{"compound": "ordered Mg2Si0.25Ge0.75", "space_group": "Pm-3m, cubic", "method": "LDA", "unit-cell volume (12 atoms) [Å³]": 249.5, "volume per atom [Å³]": 20.79}
{"compound": "CaPdZnSn2", "space_group": "I-4m2, tetragonal", "method": "r2SCAN", "unit-cell volume [Å³]": 227.7, "number of atoms in the cell": 10, "volume per atom [Å³]": 22.77}
{"compound": "ordered Ga0.5Al0.5N", "space_group": "Pm, monoclinic", "method": "LDA", "unit-cell volume (16 atoms) [Å³]": 171.1}
{"compound": "Cu3AsO4", "space_group": "I-42m, tetragonal", "method": "r2SCAN", "unit-cell volume [Å³]": 191.5, "number of formula units Z": 2}
{"compound": "AgRbK2OI2", "space_group": "I4mm, tetragonal", "method": "LDA", "unit-cell volume (14 atoms) [Å³]": 434.0, "volume per atom [Å³]": 31.00}
{"compound": "Sc2InYN4", "space_group": "Cmmm, orthorhombic", "method": "AM05", "unit-cell volume [Å³]": 197.8, "number of formula units Z": 2}
{"compound": "SrTiO3 (strontium titanate)", "space_group": "Amm2, orthorhombic", "method": "RPBE", "unit-cell volume [Å³]": 127.1, "number of formula units Z": 2}
{"compound": "Bi3N5", "space_group": "Imm2", "method": "PBEsol", "unit-cell volume [Å³]": 237.9, "number of atoms in the cell": 16}
{"compound": "SrPdAu2", "space_group": "R-3m, rhombohedral", "method": "r2SCAN", "unit-cell volume (hexagonal axes) [Å³]": 756.7, "number of atoms in the cell": 36}
{"compound": "Rb2Ba2AsSb", "space_group": "P4mm, tetragonal", "method": "r2SCAN", "unit-cell volume [Å³]": 286.2, "number of formula units Z": 1, "volume per atom [Å³]": 47.70}
{"compound": "AgBiF4", "space_group": "I41/amd", "method": "r2SCAN+rVV10", "unit-cell volume [Å³]": 357.4, "number of atoms in the cell": 24}
{"compound": "BaSrTi2O6 (BST50)", "space_group": "Amm2, orthorhombic", "method": "PBE", "unit-cell volume [Å³]": 257.8, "number of atoms in the cell": 20}
{"compound": "PbCdSe2", "space_group": "P4/mmm, tetragonal", "method": "MACE-MPA-0 (machine-learned potential)", "unit-cell volume (Z = 1) [Å³]": 107.6}
{"compound": "K4Sn4As2BiSb", "space_group": "I4mm, tetragonal", "method": "PET-MAD-S 1.6 (machine-learned potential)", "unit-cell volume (24 atoms) [Å³]": 852.7}
{"compound": "TeSiO4", "space_group": "Cmmm, orthorhombic", "method": "PBEsol", "unit-cell volume [Å³]": 131.4, "number of atoms in the cell": 12}
{"compound": "Hf2ZrC3", "space_group": "I4/mmm, tetragonal", "method": "r2SCAN", "unit-cell volume (12 atoms) [Å³]": 152.2}
{"compound": "CsLaPd4Si4", "space_group": "P4/mmm, tetragonal", "method": "r2SCAN", "unit-cell volume (10 atoms) [Å³]": 221.0, "volume per atom [Å³]": 22.10}
{"compound": "Ag3AuCd2O8", "space_group": "P-1, triclinic", "method": "PBEsol", "unit-cell volume (Z = 1) [Å³]": 172.9}
{"compound": "Y3In2N5", "space_group": "R-3m, rhombohedral", "method": "PBEsol", "unit-cell volume (hexagonal axes) [Å³]": 407.9, "number of atoms in the cell": 30, "volume per atom [Å³]": 13.60}
{"compound": "MgCdZn3O5", "space_group": "Cm, monoclinic", "method": "PBEsol", "unit-cell volume (20 atoms) [Å³]": 252.1}
{"compound": "CuPt-ordered GaAlAs2", "method": "GFN1-xTB (tight binding)", "unit-cell volume (hexagonal axes) [Å³]": 273.8, "number of formula units Z": 3}
{"compound": "SrGa5", "space_group": "P6/mmm, hexagonal", "method": "PBEsol", "unit-cell volume (Z = 1) [Å³]": 121.9, "volume per atom [Å³]": 20.32}
{"compound": "SnO2 (tin dioxide)", "space_group": "Fd-3m, cubic", "method": "LAK", "unit-cell volume [Å³]": 721.3, "number of atoms in the cell": 48}
{"compound": "VBN2", "space_group": "R3m", "method": "r2SCAN", "unit-cell volume (hexagonal axes, Z = 3) [Å³]": 88.56, "volume per atom [Å³]": 7.380}